* Mn3Si (manganese silicide) (Pmmn): PBEsol (remark: doubtful) volume of the unit cell (8 atoms) 87.12 Å³
* AlP (aluminum phosphide) (R-3m): PBE volume of the unit cell (hexagonal axes, Z = 6) 258.4 Å³, volume per atom 21.53 Å³
* CuFeI4 (copper iron iodide) (I-4): r2SCAN+U+rVV10 volume of the unit cell 419.8 Å³, number of formula units Z 2
* UHSeI (R3m): r2SCAN+rVV10 volume of the unit cell (hexagonal axes, 12 atoms) 286.3 Å³, volume per atom 23.86 Å³